First-principles data

Within r2SCAN with the coupling to phonons, Zr5N4 (#87) is found to have a Sommerfeld constant γ from r2SCAN of 20.19 mJ/(mol K²).